Simulation summary

TiTaSe (P4/nmm) was studied in r2SCAN+rVV10, where its relaxation strain of the exfoliated layer equals -0.2 %, its center-to-center distance between adjacent layers in the bulk equals 9.88 Å and its closest atomic contact between neighboring layers equals 3.72 Å.